DFT results

Ir5RhAl6 in Cmmm | SevenNet-0 (machine-learned potential) | unit cell volume: 329.4 Å³ | number of atoms in the cell: 24
Tl5Hf2F13 in P2/m | GGA-PBE | conventional cell volume: 438.2 Å³ | number of formula units Z: 1 | volume per atom: 21.91 Å³
orthorhombic IrO2H in Pmn21, No. 31 | r2SCAN+rVV10 | cell volume: 66.88 Å³ | number of formula units Z: 2
cubic AgTe in F-43m, No. 216 | GGA-PBEsol | unit cell volume (8 atoms): 238.3 Å³
tetragonal Al5RuNbTi in P4/mmm, No. 123 | GGA-PBEsol | cell volume (Z = 1): 121.1 Å³
ZrTiAu in I4mm | EAM (force field) (remark: doubtful: it relaxed to a cell whose proportions differ from the given one's by over 8%) | unit cell volume: 120.4 Å³ | number of formula units Z: 2
LiIn5Se8 in P-42m | r2SCAN+rVV10 | unit cell volume (Z = 1): 392.1 Å³ | volume per atom: 28.01 Å³
TaP in Cmcm | GGA-PBEsol | conventional cell volume: 119.2 Å³ | number of formula units Z: 4